{"compound": "Mo7Sb8S14", "space_group": "P3", "method": "r2SCAN+rVV10", "cell volume V [Å³]": 706.7, "number of formula units Z": 1, "volume per atom [Å³]": 24.37}
{"compound": "orthorhombic FeCaSiO4", "space_group": "Pnma", "method": "r2SCAN+U", "cell volume V (28 atoms) [Å³]": 349.7}
{"compound": "hexagonal MgB4O7 (magnesium tetraborate)", "space_group": "P6_122", "method": "r2SCAN+rVV10", "cell volume V [Å³]": 547.9, "number of atoms in the cell": 72}
{"compound": "In3AlN4", "space_group": "Pm", "method": "PET-OMAD-S (machine-learned potential)", "cell volume V [Å³]": 112.9, "number of formula units Z": 1}
{"compound": "monoclinic MgCd5Te5S", "space_group": "Cm", "method": "r²SCAN", "cell volume V [Å³]": 657.0, "number of formula units Z": 2}
{"compound": "V2TiReS8", "space_group": "Pmm2", "method": "vdW-DF2", "cell volume V [Å³]": 237.2, "number of formula units Z": 1, "volume per atom [Å³]": 19.77}
{"compound": "zincblende silicon carbide", "method": "GGA-PBE", "cell volume V [Å³]": 84.00, "number of formula units Z": 4}
{"compound": "orthorhombic Ca2CsCl5", "space_group": "Cmmm", "method": "r2SCAN+rVV10", "cell volume V (16 atoms) [Å³]": 480.2}